First-principles data

r²SCAN predicts that the (40-1) surface of ScZr4Os5 in C2/m has a surface energy σ of 2.85 J m-2. r²SCAN+rVV10 predicts that a C13H14Cl2N2Zn(100) slab in P21/m (terminated by Cl (out of C2Cl), with Cl, ZnH2, 2 H, C2H2, N2H2, 2 C (out of C2Cl) and 2 H beneath) has a surface energy σ of 0.18 J m-2.